PBE+U gives LaFe3B4O12 [C2, #5] a volume of the unit cell of 422.4 Å³ and a number of formula units Z of 2.
HSE06 gives MgCdSe2 [P-4m2, #115] a volume of the conventional unit cell of 221.3 Å³ and a number of formula units Z of 2.
PBEsol predicts that TbNiAl2 [Cmcm] has a cell volume of 275.3 Å³, a number of atoms in the cell of 16 and a volume per atom of 17.21 Å³.
r2SCAN predicts that Ca2AlNbO6 [R3, #146] has a cell volume V (hexagonal axes, 30 atoms) of 362.7 Å³.
vdW-DF-C09 predicts that BaInSnH [P3m1] has a cell volume of 103.4 Å³ and a number of formula units Z of 1.
PBEsol predicts that CuNbO3 [C2/m, #12] has a unit cell volume of 553.0 Å³ and a number of atoms in the cell of 40.
HSE06 gives Fe2Pt [Cmmm, #65] a unit cell volume of 166.1 Å³ and a number of atoms in the cell of 12.
HSE06+D3 gives BiF5 [Cmc21, #36] a unit-cell volume of 384.5 Å³ and a number of formula units Z of 4.
r2SCAN+U gives Fe2GeO5 [P-1] a volume of the conventional unit cell of 354.2 Å³, a number of atoms in the cell of 32 and a volume per atom of 11.07 Å³.
HSE06 gives NpH2 [Fm-3m] (remark: not the ground state) a unit cell volume of 140.6 Å³, a number of formula units Z of 4 and a volume per atom of 11.72 Å³.
HSE06 gives Na2ClBr [P-4m2] a volume of the conventional unit cell of 130.8 Å³ and a number of formula units Z of 1.
HSE06 gives PdSi2 [Fm-3m, #225] a unit-cell volume (12 atoms) of 190.2 Å³.